* triclinic Br8Cu2HfK in P-1: r2SCAN+U+rVV10 Weiss temperature 138 K
* monoclinic Co3(PO4)2·H2O in P2_1/c: r2SCAN+U Weiss temperature -39 K
* orthorhombic CdCsF6Mo in Imma: r2SCAN+U Weiss temperature -3.1 K
* trigonal Br2V in P-3m1: r2SCAN+U+rVV10 Weiss temperature -123 K; vs observed: Curie-Weiss temperature = -335 K (CdI2 type, magnetic susceptibility)
* La3MnGaS7 in P63: r2SCAN Weiss temperature -398 K, maximum spin-wave velocity 19 km/s, lowest magnon velocity 1.2 km/s
* tetragonal BiFeO6Sr2 in I4/m: r2SCAN Weiss temperature -510 K
* Co4InO8 in Cm: r2SCAN+U Weiss temperature 12 K
* C4H14N2O10S2V in P-1: r2SCAN+U+rVV10 Weiss temperature -2.2 K
* orthorhombic MnRb2S4Ti in Fddd: r2SCAN+rVV10 Weiss temperature 15 K
* rhombohedral FeO8Rh3Zn2 in R-3m: r2SCAN+U Weiss temperature -40 K